First-principles data

Ga3Al3S6TeSe2 [Cm, no. 8] by HSE06 → shortest Te nearest-neighbour distance 2.512 Å, longest Te bond length in the first coordination shell 2.522 Å